DFT results

formula & symmetry & system & method & remark & result \\
\hline
ZrSnF$_{6}$ & P2/c & Sb$_{\mathrm{Sn}}$ defect, under the most favorable growth conditions for the defect & r²SCAN+rVV10 with HSE06 band edges & further charges may be stable & formation energy with Fermi level at valence band top (charge +1) -1.87 eV \\
SrAgAu$_{2}$Al$_{2}$ & P$\bar{3}$m1 & - & DFT (r2SCAN) & - & states at Fermi level with spin-orbit coupling 0.28 per eV per atom \\
SnTeSe & C2/m & temp. 600 K & r²SCAN+rVV10 & - & lattice thermal conductivity within one 100 nm grain (a) 0.63 W/(m K); lattice thermal conductivity within one 100 nm grain (b) 1.9 W/(m K); lattice thermal conductivity within one 100 nm grain (c) 1.8 W/(m K) \\
Rb$_{2}$HfBr$_{2}$Cl$_{4}$ & I4/mmm & - & r²SCAN+rVV10 & - & field gradient Vzz (Cl) 4.54 ×10²¹ V/m²; field gradient's asymmetry (Cl) 0.07; quadrupole coupling size (Cl) 8.96 MHz; highest NQR line (Cl) 4.48 MHz \\
InB3N4 & Amm2 & - & DFT-PBEsol & - & volume 9.7 Å³/atom \\
SrNiF6 & R-3 & - & r²SCAN+U shifted to the HSE06 gap & - & refractive index at long wavelengths 1.67; electronic permittivity 2.80; refractive index at 589 nm 1.71; birefringence at long wavelengths 0.008; birefringence at 589 nm 0.010; Abbe number 22 \\
Pd$_{12}$CuGa$_{3}$ & P4/mmm & - & DFT (r2SCAN) & - & states at the Fermi level per eV per atom of its element (Pd 4d) 0.87; states at the Fermi level per eV per atom of its element (Cu 3d) 0.27; states at the Fermi level per eV per atom of its element (Ga 4s) 0.17; states at the Fermi level per eV per atom of its element (Ga 4p) 0.16 \\
Ba$_{2}$Rh$_{3}$ & P$\bar{3}$m1 & - & r²SCAN+rVV10 & - & unscreened plasma energy of free electrons 2.67 eV; least unscreened plasma energy over polarisations 1.31 eV; lowest plasmon 6.94 eV; plasmonic quality −ε1/ε2 at 633 nm 0.41; sunlight absorbed by an opaque piece 43 % \\
MgPd$_{2}$Al & P4/mmm & - & DFT (r2SCAN) & - & plasma frequency 7.39 eV; rms Fermi velocity 9.41 ×10⁵ m/s; resistivity times mean free path 8.79 ×10⁻¹⁶ Ω m²; lowest plasma frequency 7.26 eV; highest plasma frequency 7.64 eV; resistivity times mean free path along best axis 8.56 ×10⁻¹⁶ Ω m² \\
ScZr$_{6}$N$_{8}$ & Fm$\bar{3}$m & - & DFT (r2SCAN) & - & interband ε2 (3 eV) 6.9; interband ε2 (5 eV) 5.2 \\
KErS$_{2}$(10$\bar{1}$4) [R$\bar{3}$m] covered by LaInO$_{3}$(001) [Pnma] & - & - & r²SCAN+rVV10 & - & work of separation 0.961 J/m²; shortest distance across 2.13 Å; interface dipole 0.229 eV \\
zinc-blende GaAs & F$\bar{4}$3m & Cr$_{\mathrm{Ga}}$ defect & the study of a defect in HSE06 (with r²SCAN's lattice and size correction) & - & defect's donor level by HSE06, below the conduction-band bottom 1.28 eV; defect's acceptor level by HSE06, above the valence-band top 0.73 eV; defect's deepest level by HSE06, from the nearer band edge 0.62 eV \\
MgHfPt$_{2}$Al$_{2}$ & P$\bar{3}$m1 & - & DFT (r2SCAN) & - & interband ε2 (3 eV) 11; interband ε2 (5 eV) 8.7 \\
Pb$_{2}$CdSnSe$_{4}$ & P2/m & - & PET-OMAD-S (machine-learned potential) & - & lowest optical phonon at the zone centre (negative if imaginary) 31.37 cm⁻¹ \\
wurtzite-derived BeSiN$_{2}$ & - & - & DFT (r2SCAN) & - & band gap's slope at 300 K -0.28 meV/K; band gap's zero point shift -446 meV; band gap's shift at 300 K -478 meV; band gap's change from 0 to 300 K -32 meV; mean electronic permittivity 4.30 \\
(112)-oriented Ca$_{5}$Hg$_{3}$ surface & I4/mcm & - & DFT (r2SCAN) & - & surface energy 0.60 J/m2 \\